Compound, Symmetry, System, Theory, "Logarithmic average phonon frequency ω_log in r2SCAN, including any spin-orbit correction [meV]", "Intrinsic London penetration depth from r²SCAN, with any correction for spin-orbit coupling [nm]", "ξ0 (clean limit, r2SCAN + any SOC correction) [nm]", "Electron–phonon coupling constant times mean square phonon energy (r2SCAN, including any spin–orbit correction) [meV²]"
Ga2Ni, Fm-3m, spin-orbit: if heavy, r²SCAN, 15.1, 28, 2467, 137